DFT results

Formula, Symmetry, Functional, Result
AlCdMgBiTe₂, P6₃mc, r²SCAN+rVV10, volume of the conventional unit cell (Z = 2) 398.3 Å³; volume per atom 33.19 Å³
intermetallic NbCoCu, Imma, PET-OMat-S (machine-learned potential), volume of the conventional unit cell 159.6 Å³; number of atoms in the cell 12
MnReI₆ (manganese rhenium iodide), P6̄2m, r²SCAN+U+rVV10, volume of the conventional unit cell (16 atoms) 573.3 Å³
intermetallic Ti₃Nb₃Au₂, R32, r2SCAN meta-GGA, volume of the conventional unit cell (hexagonal axes) 409.4 Å³; number of atoms in the cell 24; volume per atom 17.06 Å³
cubic CdTe, -, r2SCAN meta-GGA, volume of the conventional unit cell (Z = 4) 279.7 Å³
Ti₂SiGe, C2/m, PET-MAD-S 1.6 (machine-learned potential), volume of the conventional unit cell 121.7 Å³; number of atoms in the cell 8
intermetallic Zr₃Ga₃Al₂, Pmmm, r2SCAN meta-GGA, volume of the conventional unit cell (Z = 1) 145.1 Å³
intermetallic YCu₂Ga₂, Fmmm, MS0, volume of the conventional unit cell 333.2 Å³; number of formula units Z 4